Calculated properties

Formula	Space group	Functional	Enthalpy of formation [eV atom⁻¹]
tetragonal Ru4CoAl5	P4/mmm	MACE-MPA-0 (machine-learned potential)	-0.65
trigonal LaIrI	P-3m1	r²SCAN+rVV10	-1.26
tetragonal Cs2Hg6S7	P42nm	rVV10	-0.43
tetragonal MgCd2Zn2Se5	I-4m2	PET-MAD-S 1.6 (machine-learned potential)	-0.93